Crystal, Symmetry, Case, Functional, Remark, Result
ekanite (Ca2ThSi8O20), -, erbium atom occupying a calcium lattice site (Er_{Ca}), r²SCAN with HSE06 band edges, 4f levels left out, (+1/0) thermodynamic transition level above the valence band edge 5.96 eV; (+1/0) thermodynamic transition level below the conduction band edge 0.84 eV
γ-Ca2SiO4, Pnma, "interstitial Ca, in the growth that favours it most", r²SCAN with HSE06 band edges, -, formation energy E_f of the defect with charge +2 for a Fermi level at the top of the valence band -5.44 eV